Crystal  Symmetry  Theory  Volume at 300 K with vibrations by r2SCAN [Å³ per atom]
Ca3MgAl6O13  R3m  r2SCAN, at 300 K with vibrations  14.24